According to MACE-MPA-0 (machine-learned potential), MgBi2SnO6 (Cm) has a unit-cell volume of 287.1 Å³, a number of atoms in the cell of 20 and a volume per atom of 14.36 Å³.
According to DFT (r2SCAN), CaSr4O5 (P2/m, #10) has a unit cell volume (20 atoms) of 343.6 Å³.
At the HSEsol level, Cd3MgS4 (I-42m, #121) shows a unit cell volume of 383.8 Å³ and a number of formula units Z of 2.
At the r²SCAN+rVV10 level, BaPdTi2O6 (Cmmm) shows a conventional cell volume (20 atoms) of 326.2 Å³.